{"compound": "In1 Ru1 Sc1 Zr1(110) surface", "space_group": "P4mm", "system": "4.5 Å film", "method": "PBEsol+DMFT", "coefficient of the T-linear term in the electronic heat capacity [mJ/(mol K²)]": 6.600}
{"compound": "N1 Ni1 Si1 Y1(100) surface", "space_group": "P4/nmm", "system": "7.2 Å film", "method": "PBEsol+DMFT", "coefficient of the T-linear term in the electronic heat capacity [mJ/(mol K²)]": 6.356}
{"compound": "Co1 In5", "space_group": "I4/mcm", "method": "PBEsol+DMFT", "coefficient of the T-linear term in the electronic heat capacity [mJ/(mol K²)]": 8.478}
{"compound": "Ag1 S4 Sn1 Ti1", "space_group": "Imma", "method": "PBEsol+DMFT", "coefficient of the T-linear term in the electronic heat capacity [mJ/(mol K²)]": 9.835}